We ran rev-vdW-DF2 on MnNiSe₄ (C2/m) and found that its density is 6.272 g/cm³, its mean distance to the nearest neighbour is 2.417 Å, its lattice constant a is 12.10 Å, its lattice constant b is 3.538 Å, its lattice constant c is 6.164 Å and its β of the conventional cell is 120.5 °.

When V₃OF₁₁ (P-1) is calculated with r²SCAN+U+rVV10, the density is 3.45 g/cm³.

We ran r2SCAN meta-GGA on Hf2B (P-6m2) and found that its density is 12.69 g/cm³, its energy above competing phases is 4 meV/atom, its cohesive energy is 6.84 eV/atom and its states at Fermi level is 0.36 per eV per atom.

We ran r2SCAN meta-GGA on Hf₁₅CdGe₁₆ (Cm) and found that its density is 11.18 g/cm³, its energy above competing phases is 66 meV/atom, its cohesive energy is 5.54 eV/atom and its states at Fermi level is 0.30 per eV per atom.